According to DFT (r2SCAN), SmBi2O4Cl [P4/mmm] has an average on-site harmonic force constant for samarium of 203 N/m, an average on-site harmonic force constant for bismuth of 211 N/m, an average on-site harmonic force constant for oxygen of 154 N/m and an average on-site harmonic force constant for chlorine of 28 N/m.

According to DFT (r2SCAN), Li3LaY2Se6 [C2/m] has an average on-site harmonic force constant for lithium of 13 N/m, an average on-site harmonic force constant for lanthanum of 129 N/m, an average on-site harmonic force constant for yttrium of 121 N/m and an average on-site harmonic force constant for selenium of 84 N/m.

At the DFT (r2SCAN) level, wurtzite-derived Zn3MoN4 shows an average on-site harmonic force constant for zinc of 140 N/m, an average on-site harmonic force constant for molybdenum of 677 N/m and an average on-site harmonic force constant for nitrogen of 263 N/m.

At the r²SCAN+rVV10 level, tetragonal Ag2HgI4 shows an average on-site harmonic force constant for silver of 40 N/m, an average on-site harmonic force constant for mercury of 64 N/m and an average on-site harmonic force constant for iodine of 63 N/m.